First-principles data

With r2SCAN meta-GGA, we obtain for Al1 C1 Co2 La1 (Cmcm, no. 63) a stiffness coefficient c11 of 158 GPa, a stiffness coefficient c12 of 22.4 GPa, a stiffness coefficient c13 of 76.4 GPa, a stiffness coefficient c22 of 194 GPa, a stiffness coefficient c23 of 47.9 GPa and a stiffness coefficient c33 of 209 GPa. Calculations on Mg2GaSbN4 (Pmn21) with r2SCAN meta-GGA yield a stiffness coefficient c44 of 75.1 GPa, a stiffness coefficient c55 of 64.6 GPa and a stiffness coefficient c66 of 60.7 GPa. With r²SCAN+rVV10, we obtain for Rh1 Sb1 Te4 (P2/m, no. 10) a stiffness coefficient c46 of -12.2 GPa. With r2SCAN meta-GGA, we obtain for C2 Hf3 Nb1 Sn2 (P3m1, no. 156) a stiffness coefficient c11 of 252 GPa, a stiffness coefficient c12 of 101 GPa, a stiffness coefficient c13 of 103 GPa, a stiffness coefficient c33 of 280 GPa, a stiffness coefficient c44 of 107 GPa and a stiffness coefficient c14 of -1.2 GPa. With r2SCAN meta-GGA, we obtain for Cs1 Ga1 O4 Si1 (P63, no. 173) a stiffness coefficient c11 of 103 GPa, a stiffness coefficient c12 of 46.8 GPa, a stiffness coefficient c13 of 45.5 GPa, a stiffness coefficient c33 of 178 GPa and a stiffness coefficient c44 of 43.6 GPa. Calculations on Ca2 Mo1 O6 W1 (P21/c, no. 14) with r²SCAN+U yield a stiffness coefficient c11 of 255 GPa, a stiffness coefficient c12 of 161 GPa, a stiffness coefficient c13 of 102 GPa, a stiffness coefficient c22 of 287 GPa, a stiffness coefficient c23 of 102 GPa and a stiffness coefficient c33 of 308 GPa. With r²SCAN+U, we obtain for F5 Mn3 O1 (C2/m, no. 12) a stiffness coefficient c46 of 9.3 GPa. Calculations on Y6IrI10 (P-1) with r²SCAN+rVV10 yield a stiffness coefficient c11 of 45.5 GPa, a stiffness coefficient c12 of 9.8 GPa, a stiffness coefficient c13 of 10.0 GPa, a stiffness coefficient c22 of 46.5 GPa, a stiffness coefficient c23 of 12.3 GPa and a stiffness coefficient c33 of 42.0 GPa. Calculations on C8H5NO6 (C2/c, no. 15) with r²SCAN+rVV10 yield a stiffness coefficient c46 of -6.4 GPa. With r²SCAN+U, we obtain for manganese(III) arsenate (Cmmm, no. 65) a stiffness coefficient c11 of 532 GPa, a stiffness coefficient c12 of 5.2 GPa, a stiffness coefficient c13 of 181 GPa, a stiffness coefficient c22 of 193 GPa, a stiffness coefficient c23 of 77.1 GPa and a stiffness coefficient c33 of 528 GPa. With r2SCAN meta-GGA, we obtain for Mn5Si (Amm2) a stiffness coefficient c44 of 95.9 GPa, a stiffness coefficient c55 of 98.1 GPa and a stiffness coefficient c66 of 108 GPa. Calculations on H2 Li1 N1 Sr2 (Pnma, no. 62) with r2SCAN meta-GGA yield a stiffness coefficient c44 of 37.3 GPa, a stiffness coefficient c55 of 8.5 GPa and a stiffness coefficient c66 of 28.5 GPa.